Calculated properties

We ran PBEsol+DMFT on Au₃CuNi₈ in P6̄m2 (at 6 GPa) and found that its γ is 126.2 mJ/(mol K²). We ran PBEsol+DMFT on CrTa₇ in Cmmm and found that its γ is 26.240 mJ/(mol K²). When L12 SnPd₃ (+0.75% biaxial strain in the (111) plane) is calculated with PBEsol+DMFT, the γ is 1.500 mJ/(mol K²). We ran PBEsol+DMFT on a FeB₄(101̄0) slab in P6₃/mmc (7.4 Å film) and found that its γ is 12.565 mJ/(mol K²). When RhHfGe in Pnma is calculated with PBEsol+DMFT, the γ is 5.124 mJ/(mol K²). When SnVS₃Se in P3m1 (on the lattice of VPtS3Se) is calculated with PBEsol+DMFT, the γ is 29.208 mJ/(mol K²). When Ti3MoCo2Si2Ge in Pm is calculated with PBEsol+DMFT, the γ is 18.252 mJ/(mol K²). We ran PBEsol+DMFT on Z phase (CrTaN) and found that its γ is 2.646 mJ/(mol K²).